Crystal	Symmetry	System	Method	Result
K2RuBr6	C2/m, monoclinic	-	r2SCAN+rVV10	electron mass 15° off the c-axis 6.8 m_e; effective electron mass in the b direction 11 m_e; electron effective mass m* along a direction tilted 15° from the reciprocal axis a* 12 m_e
TiN(100) [Fm-3m] on V3B2(100) [P4/mbm]	-	-	r2SCAN+rVV10	W_sep 3.63 J m-2; shortest distance across the interface 2.00 Å; interfacial contact potential -0.774 eV
Ba3FeO5	Fmmm, orthorhombic	-	r2SCAN+U	n(Ba 5p) per atom summed over filled states 5.9; occupied Ba 5p band centre relative to EF -11.43 eV; n(Fe 3d) per atom summed over filled states 5.8; occupied Fe 3d band centre relative to EF -5.27 eV; n(O 2p) per atom summed over filled states 5.2; occupied O 2p band centre relative to EF -2.27 eV
Cs2PdI2Cl4	I4/mmm	-	r2SCAN+rVV10	lattice vibrational free energy at 50 K 20 meV atom⁻¹; lattice vibrational free energy at 100 K 12 meV atom⁻¹; lattice vibrational free energy at 200 K -19 meV atom⁻¹; lattice vibrational free energy at 298 K -61 meV atom⁻¹; lattice vibrational free energy at 600 K -234 meV atom⁻¹; lattice vibrational free energy at 1000 K -523 meV atom⁻¹
Ba3V0.5As1.5O8	R-3m, rhombohedral	random mixed crystal	r²SCAN	atomic volume 15.8 A^3/atom
LuAuOS	Cmme, orthorhombic	-	r²SCAN	atomic volume 17.1 A^3/atom
Sc3Co2Ru	P4/mmm	-	r2SCAN + SOC	orbital moment of Co for c-axis magnetisation 0.039 μB; mL(Co) with spins along the a direction 0.044 μB
CsAuCl3(001) [I4/mmm] on Cu3VS4(100) [P-43m]	-	-	r2SCAN+rVV10	shortest distance across the interface 2.19 Å